DFT results

With PET-MAD-S 1.6 (machine-learned potential), we obtain for MgZnSe2 (Cm) a volume of the conventional unit cell of 588.6 Å³ and a number of atoms in the cell of 24. With DFT-r2SCAN, we obtain for SiSn (Imm2) a volume of the unit cell of 228.7 Å³ and a number of formula units Z of 4. Calculations on InHSe (P-1) with BEEF-vdW yield a volume of the unit cell (6 atoms) of 166.5 Å³. With DFT-PBEsol, we obtain for Mn5O8 (C2/m) (remark: doubtful: this method may have relaxed the cell to another structure than the given one) a unit cell volume (26 atoms) of 259.6 Å³. Calculations on Hg2SnSiP4 (C2) with rVV10 yield a volume of the conventional unit cell of 389.5 Å³ and a number of formula units Z of 2. Calculations on hexagonal HfB2 with MS2 yield a unit-cell volume of 29.25 Å³ and a number of atoms in the cell of 3. Calculations on CsSnFBr2 (P21/m) with PBEsol+D3(BJ) yield a unit cell volume (10 atoms) of 287.0 Å³. With revTPSS, we obtain for CdMg3Te4 (Pmm2) a cell volume of 274.5 Å³ and a number of formula units Z of 1. Calculations on Ge2SnC2 (Ima2) with DFT-PBEsol yield a unit cell volume (Z = 4) of 322.5 Å³ and a volume per atom of 16.13 Å³. Calculations on AuBr (P42/ncm) with r2SCAN+rVV10 yield a conventional cell volume (Z = 4) of 218.9 Å³. Calculations on V2SiO4 (Imma) with r2SCAN+U yield a unit cell volume (56 atoms) of 572.3 Å³ and a volume per atom of 10.22 Å³. Calculations on Pd3InSn2 (Cmmm) with DFT-HSE06 yield a unit cell volume (12 atoms) of 243.9 Å³. Calculations on ZrW2N3 (I4/mmm) with SevenNet-0 (machine-learned potential) yield a volume of the conventional unit cell of 131.3 Å³ and a number of formula units Z of 2. Calculations on PbIn2I6 (R3) with r2SCAN+rVV10 yield a cell volume V (hexagonal axes) of 1101 Å³, a number of atoms in the cell of 27 and a volume per atom of 40.77 Å³. Calculations on AgVO2(IO3)2 (Pccn) with DFT (LDA) yield a unit-cell volume of 2435 Å³, a number of formula units Z of 16 and a volume per atom of 12.68 Å³. With DFT (LDA), we obtain for TiCrIr6 (P4/mmm) a unit cell volume of 108.1 Å³ and a number of atoms in the cell of 8. With PET-OMAD-S (machine-learned potential), we obtain for AgPb4 (Ccce) a unit cell volume (Z = 4) of 570.4 Å³ and a volume per atom of 28.52 Å³. Calculations on α-Fe with DFT-PBE yield a unit cell volume (2 atoms) of 22.92 Å³. Calculations on HfPd5Cu2 (I4/mmm) with DFT-PBEsol yield a cell volume V (Z = 2) of 228.2 Å³. Calculations on NiRh2Te4 (Fd-3m) with DFT-PBE yield a cell volume (56 atoms) of 1303 Å³. With r2SCAN+D3(BJ), we obtain for C6H8N2O2 (P21/c) a cell volume of 303.6 Å³, a number of atoms in the cell of 36 and a volume per atom of 8.432 Å³. Calculations on K2PdH4 (I4/mmm) with DFT-r2SCAN yield a volume of the conventional unit cell (14 atoms) of 259.0 Å³ and a volume per atom of 18.50 Å³. With DFT-r2SCAN, we obtain for LiAg2F6 (P321) a conventional cell volume of 339.4 Å³, a number of atoms in the cell of 27 and a volume per atom of 12.57 Å³. With DFT-r2SCAN, we obtain for Mn2Al3Si2 (Cm) a unit cell volume (14 atoms) of 182.9 Å³.